Calculated properties

1. Ba3CaTi4O12 [I4mm]: r2SCAN+rVV10 unit cell volume 502.0 Å³, number of atoms in the cell 40
2. tetragonal CuHg2BSe4 [I-4]: DFT (PBEsol) unit cell volume (Z = 2) 352.2 Å³, volume per atom 22.02 Å³
3. Rb2SiSb2 [Ibam]: r2SCAN+D3(BJ)-ATM unit cell volume 770.6 Å³, number of formula units Z 4, volume per atom 38.53 Å³
4. hexagonal WOs3Ir3 [P63/m]: DFT (r2SCAN) unit cell volume (Z = 2) 199.9 Å³
5. monoclinic Au2SbS2 [C2/m]: r2SCAN+rVV10 unit cell volume (20 atoms) 484.2 Å³
6. rhombohedral Cd4La3LuPd8 [R-3m]: PET-OMat-S (machine-learned potential) unit cell volume (hexagonal axes, 48 atoms) 1037 Å³, volume per atom 21.60 Å³
7. Sm2Ge2O7 [Fd-3m]: DFT (r2SCAN) unit cell volume 1020 Å³, number of formula units Z 8
8. Rb3NaBr4 [Cmmm]: r2SCAN+rVV10 unit cell volume 585.0 Å³, number of formula units Z 2